Simulation summary

Calculations on SiClF3 (Cmc21) with r2SCAN+D4 yield a net magnetic moment μ of 0.00 μB per atom. With r2SCAN+rVV10, we obtain for Ti2BN (Cmcm) a net magnetic moment μ of 0.00 μB per atom. Calculations on indium telluride chloride (P3m1) with HSE06+D3 yield a net magnetic moment μ of 0.00 μB per atom. With r²SCAN, we obtain for thortveitite-type chromium(II) diphosphate a net magnetic moment μ of 0.00 μB per atom. With r²SCAN, we obtain for Pd3Tb3Sb4 (I-43d) (remark: 4f moments left out) a net magnetic moment μ of 0.00 μB per atom. Calculations on 1144-type Fe4CaKAs4 with r²SCAN yield a net magnetic moment μ of 0.00 μB per atom. With r²SCAN, we obtain for layered perovskite Co2HoBaO5 (P4/mmm) (remark: 4f moments left out) a net magnetic moment μ of 0.00 μB per atom. Calculations on GaScC (Cmcm) with r²SCAN yield a net magnetic moment μ of 0.00 μB per atom. With r²SCAN, we obtain for Au3Cs (I4_122) a net magnetic moment μ of 0.00 μB per atom. Calculations on BaCN2 (R-3c) with r2SCAN+rVV10 yield a net magnetic moment μ of 0.00 μB per atom. With r²SCAN, we obtain for Ta5N6 (P-62m) a net magnetic moment μ of 0.00 μB per atom. With r²SCAN, we obtain for NaBiNi2O6 (P312) a net magnetic moment μ of 0.00 μB per atom. Calculations on Ga2NbMn (P2_1) (at the lattice parameters of MnNbSi2) with r²SCAN yield a net magnetic moment μ of 0.55 μB per atom. Calculations on Cu2Na3Te3 (C2/m) with r2SCAN+rVV10 yield a net magnetic moment μ of 0.00 μB per atom. Calculations on InCdCl3 (Pnma) with r2SCAN+rVV10 yield a net magnetic moment μ of 0.00 μB per atom. With PBE+U, we obtain for MnK2PoO6 (Fm-3m) a net magnetic moment μ of 0.00 μB per atom. With rev-vdW-DF2, we obtain for ThTe4 (P4/nmm) a net magnetic moment μ of 0.00 μB per atom. Calculations on Nd2SbTe (P4/mmm) with r2SCAN+rVV10 (remark: 4f moments left out) yield a net magnetic moment μ of 0.00 μB per atom. Calculations on NaKSO4 (P3m1) with r²SCAN yield a net magnetic moment μ of 0.00 μB per atom. Calculations on orthorhombic Cu3AsS4 with r²SCAN yield a net magnetic moment μ of 0.00 μB per atom. Calculations on K2CoO3 (Cmme) with r2SCAN+U yield a net magnetic moment μ of 0.00 μB per atom. Calculations on AuKPo (P6_3/mmc) with r²SCAN yield a net magnetic moment μ of 0.00 μB per atom. Calculations on Ba2VO6P (Cmcm) with r2SCAN+U yield a net magnetic moment μ of 0.00 μB per atom. With r2SCAN+rVV10, we obtain for IrAgP2Se6 (P-31c) a net magnetic moment μ of 0.00 μB per atom.